The (101̄1) surface plane of Pd₄Ag (R3̄m, no. 166) (9.5 Å slab) was studied in r2SCAN+SOC, where its WF equals 4.83 eV.

Ti₂Ru₇ (Fmmm, no. 69) was studied in DFT (r2SCAN), where its mass per unit volume equals 10.19 g/cm³, its average nearest-neighbor distance equals 2.503 angstrom, its lattice parameter a equals 4.636 angstrom, its unit-cell edge length b equals 9.057 angstrom, its unit cell dimension c equals 12.47 angstrom and its avg. 1NN shell distance (Ru site) equals 2.734 angstrom.

BaMg₂S₃ (Immm, no. 71) (temp. 300 K) was studied in DFT (r2SCAN), where its a-axis lattice thermal conductivity of a single 100 nm grain equals 2.5 W/(m K), its b-axis lattice thermal conductivity of a single 100 nm grain equals 3.1 W/(m K) and its intragrain lattice thermal conductivity along c for a grain size of 100 nm equals 1.6 W/(m K).

Within DFT (r2SCAN), SrMoF₆ (I4/m, no. 87) (+2% strain along the [110] axis, no transverse cell relaxation) (remark: doubtful: the run may have ended in a false, metastable or unconverged electronic or spin state) is found to have a wavenumber of the lowest-lying optical phonon at the Brillouin zone centre (negative if imaginary) of -1739 1/cm.

amorphous Ta58Bi19Ti16Ba7 oxide was studied in r2SCAN+rVV10 (remark: a learned potential made the glass), where its Cahill-Watson-Pohl minimum thermal conductivity at room temperature equals 0.70 W/(m K), its high-temperature k_min from the Cahill model equals 0.75 W/(m K), its longitudinal acoustic velocity equals 3.81 km/s and its transverse speed of sound equals 2.04 km/s.

Sc₃CoGa₅ (P6̄2m, no. 189) was studied in DFT (r2SCAN), where its free-carrier plasma energy without interband screening equals 3.14 eV, its energy of the lowest-lying plasmon equals 14.99 eV, its solar-weighted absorptance of an optically thick sample equals 46 %, its light transmittance τv of a 10 nm layer equals 21 %, its hyperbolic bandwidth equals 0.00 eV and its ⟨ε2^inter⟩ (800–2500 nm) equals 28.

Within HSE06+SOC, holes in Cs₂NaVO₄ (P2₁/m, no. 11) (remark: The holes are so heavy that they may hop rather than move in bands, which the calculation assumes) is found to have a Seebeck coefficient α for a doping density of 1e+18/cm³ at 900 K of 892 uV/K, a Seebeck coefficient α for a doping density of 1e+19/cm³ at 900 K of 694 uV/K, a Seebeck coefficient α for a doping density of 1e+20/cm³ at 900 K of 495 uV/K and a Seebeck coefficient α for a doping density of 1e+21/cm³ at 900 K of 296 uV/K.

Within DFT (r2SCAN), calcium thiocyanate (C2/c, no. 15) (temp. 300 K) is found to have a phonon frequency at which cumulative κ_lat reaches 90% of the total of 162 1/cm.

Within DFT (r2SCAN), CaTiRhAgBi₃ (Pmm2, no. 25) is found to have a mass per unit volume of 9.03 g/cm³, an energy above the convex hull of competing phases of 61 meV per atom, a cohesive energy of 3.61 eV atom⁻¹ and an electronic DOS g(EF) of 0.23 per eV per atom.

Sr₃LaMn₂Ti₂O₁₂ (R3̄m, no. 166) was studied in r2SCAN+U, where its ΔE to next VB (same spin) equals 0.98 eV.

SrNbNO₂ (I4cm, no. 108) was studied in hybrid DFT (HSE06), where its volume equals 13.4 Å3/atom.

MoNiAg₂Al₆ (Amm2, no. 38) (at 9 GPa) was studied in PET-MAD-S 1.6 (machine-learned potential), where its volume equals 14.1 Å3/atom.